Simulation summary

- Ba2LaTaO6 [Fm-3m]: PBE volume of the conventional unit cell 667.8 Å³, number of atoms in the cell 40, volume per atom 16.70 Å³
- Dy2Mn17C3 [R-3m]: PBE volume of the conventional unit cell (hexagonal axes) 792.0 Å³, number of atoms in the cell 66
- BaY2Si3O10 [P2_1/m]: r2SCAN volume of the conventional unit cell 434.9 Å³, number of formula units Z 2, volume per atom 13.59 Å³
- TaSbO5 [I4mm]: LDA volume of the conventional unit cell (Z = 2) 256.5 Å³
- ZrCu4ZnAl2 [P4/mmm]: HSE06 volume of the conventional unit cell 115.0 Å³, number of formula units Z 1, volume per atom 14.38 Å³
- hcp Ca [P63/mmc]: r2SCAN volume of the conventional unit cell 86.78 Å³, number of atoms in the cell 2, volume per atom 43.39 Å³
- brownmillerite-type Sr2In2O5: HSEsol volume of the conventional unit cell (36 atoms) 544.3 Å³
- Cd4InO5 [I4/m]: PBEsol volume of the conventional unit cell 263.6 Å³, number of atoms in the cell 20, volume per atom 13.18 Å³
- SrNi7Al6O18 [P-1]: r2SCAN+U volume of the conventional unit cell (32 atoms) 305.3 Å³, volume per atom 9.540 Å³
- GaAlO3 [R32]: PBEsol volume of the conventional unit cell (hexagonal axes, Z = 12) 549.0 Å³
- Gd3Sb5O12 [I-43m]: r2SCAN volume of the conventional unit cell (Z = 4) 1290 Å³
- La7Ti8VSb8O48 [P312]: r2SCANh volume of the conventional unit cell (72 atoms) 938.9 Å³, volume per atom 13.04 Å³
- Pd4Ir4Si3Ge [I4mm]: PET-OMat-S (machine-learned potential) volume of the conventional unit cell 370.7 Å³, number of formula units Z 2, volume per atom 15.45 Å³
- Mg4Co2GeO8 [I4/mmm]: HSE06 volume of the conventional unit cell 297.9 Å³, number of atoms in the cell 30
- SO2 [Fm-3m]: LDA volume of the conventional unit cell (Z = 4) 111.0 Å³
- BS [Fmm2]: vdW-DF3-opt1 volume of the conventional unit cell 220.1 Å³, number of atoms in the cell 16
- Be5Zr [P6/mmm]: rMS-RPBEl volume of the conventional unit cell (6 atoms) 63.56 Å³
- TlLu7Y8O16(O2)8 [Cm]: r2SCAN volume of the conventional unit cell (Z = 2) 1207 Å³, volume per atom 12.57 Å³
- MgGeN2 [R3m]: r2SCAN volume of the conventional unit cell (hexagonal axes, Z = 3) 143.1 Å³
- Ba2AlAgO4 [P4/mmm]: SevenNet-0 (machine-learned potential) volume of the conventional unit cell (8 atoms) 130.9 Å³
- GaAlSb2 [P3m1]: PET-OMat-S (machine-learned potential) volume of the conventional unit cell 120.6 Å³, number of formula units Z 1
- ordered Cd0.6Hg0.4Te [I-4m2]: LDA volume of the conventional unit cell (20 atoms) 668.4 Å³
- Na4In3I13 [R3m]: PBE volume of the conventional unit cell (hexagonal axes, Z = 3) 4919 Å³, volume per atom 81.99 Å³
- Hf2CO [R-3m]: PBEsol volume of the conventional unit cell (hexagonal axes) 143.7 Å³, number of atoms in the cell 12